{"compound": "Bi2MgTe4", "space_group": "R-3m, no. 166", "system": "electrons", "method": "r²SCAN with spin–orbit coupling", "remark": "The undoped crystal's own electrons and holes change the coefficient by 10 μV/K or more up to 10¹⁹ per cm³ at 600 K and up to 10¹⁹ at 900 K, and the second set's often at heavier doping and lower temperature too. Those values hang on the gap, and on giving electrons and holes the same relaxation time. r2SCAN usually makes a gap too narrow. HSE06 gives these bands a gap of 0.32 eV", "highest power factor over relaxation time (300 K) [×10¹⁰ W/(m K² s)]": 3.2, "highest power factor over relaxation time (600 K) [×10¹⁰ W/(m K² s)]": 9.1, "highest power factor over relaxation time (900 K) [×10¹⁰ W/(m K² s)]": 18}
{"compound": "PrMnSi", "space_group": "P4/nmm, no. 129", "method": "r2SCAN", "plasma frequency [eV]": 2.13, "rms Fermi velocity [×10⁵ m/s]": 2.57, "resistivity times mean free path [×10⁻¹⁶ Ω m²]": 31.2, "lowest plasma frequency [eV]": 1.49, "highest plasma frequency [eV]": 2.39, "resistivity times mean free path along best axis [×10⁻¹⁶ Ω m²]": 26.0}